DFT results

compound	space group	theory	direct absorption onset at α = 1 μm⁻¹ [eV]	computed absorption onset energy minus bandgap [eV]	direct absorption onset at α = 10 μm⁻¹ [eV]	direct optical absorption coefficient α at λ = 589 nm [per μm]	theoretical maximum power conversion efficiency of a 0.5 μm thick solar cell from direct absorption [%]
InNa5O4	Pbca, orthorhombic	r2SCAN shifted to the HSE06 gap	3.26	0.01	3.70	0.00	2.5
C9H10N4S2	P-1, triclinic	r2SCAN+rVV10 shifted to the HSE06 gap	4.28	0.07	4.48	0.00	0.0
RbZnPS4	P21/m	r2SCAN+rVV10 shifted to the HSE06 gap	3.88	0.68	4.79	0.00	0.4
Al2ClIS2	Cm, monoclinic	r2SCAN+rVV10 shifted to the HSE06 gap	4.36	1.59	5.45	0.00	0.6
AcAlO8P2	C2/m, monoclinic	r2SCAN shifted to the HSE06 gap	7.80	0.89	8.56	0.00	0.0
Cl3KTl2	Immm, orthorhombic	r2SCAN+rVV10 shifted to the HSE06 gap	3.94	0.09	4.48	0.00	0.1
Br8Ce2LiTl	P2/m, monoclinic	r2SCAN+U shifted to the HSE06 gap	4.93	1.11	5.84	0.00	0.0
C9H8AgN5O3S2	P2_1, monoclinic	r2SCAN+rVV10 shifted to the HSE06 gap	4.01	0.09	4.45	0.00	0.0